First-principles data

compound & symmetry & functional & remark & result \\
\hline
CoFeSb & P4/nmm & PBEsol & doubtful: two programs disagree under PBEsol & conventional cell volume 83.99 Å³; number of formula units Z 2 \\
tetragonal Fe & I4/mmm & EAM (force field) & doubtful & volume of the conventional unit cell 23.89 Å³; number of atoms in the cell 2 \\